Computed values

Within r2SCAN+rVV10, Cu(111) on top of Ca(111) is found to have an ideal work of separation (W_sep) of 2.25 J m⁻², a shortest nearest-neighbour distance across the interface of 2.72 Å and a work function difference (Cu minus Ca) of 1.71 eV.

Within r2SCAN+U+rVV10, the thallium copper manganese bromide Tl2CuMnBr5 (space group Cmc2_1, No. 36) is found to have an electron effective mass m* of 0.61 mₑ.

Within r2SCAN, the tin germanide Sn3Ge (space group P-4m2, No. 115) is found to have a bulk modulus B_0 of 48 GPa.

PbO (space group I4/m) was studied in r2SCAN+rVV10 shifted to the HSE06 gap, where its refractive index for 589 nm light polarised normal to the c axis equals 2.56 and its refractive index along the c axis at 589 nm equals 2.49. When PbO (litharge, P4/nmm) is measured, the refractive index is 2.665 (at 589 nm, in the basal plane) and the refractive index is 2.535 (at 671 nm, along c, lithium line).

Cu2Ag4Au5 (space group Pbam) was studied in r2SCAN, where its average net Bader charge per Cu atom equals 0.31 e, its average net Bader charge per Ag atom equals 0.21 e and its average net Bader charge per Au atom equals -0.29 e.

CrRu4Al3 (space group I4/mmm) was studied in r2SCAN, where its volume-normalised absorption cross-section of a small spherical particle in water over 400–700 nm equals 11 μm²/μm³ and its volume-normalised absorption cross-section of a small spherical particle in water over 700–1350 nm equals 2.8 μm²/μm³.

Within HSE06, O-site P in glassy O66.67Zr33.33 (mean of the individual site values) (remark: this method failed its lab check; a learned potential made the glass) is found to have a Hubbard correlation energy U_eff of the center with charge 0 of -1.05 eV.

Mo on Li's site in ferroelectric LiTaO3 (space group R3c) was studied in HSE06 (remark: further charges may be stable), where its (2+/+) double donor level above the valence band equals 4.28 eV, its (2+/+) double donor level below the conduction band equals 1.13 eV, its (+/-) transition level above the valence band equals 4.50 eV and its (+/-) transition level below the conduction band equals 0.90 eV.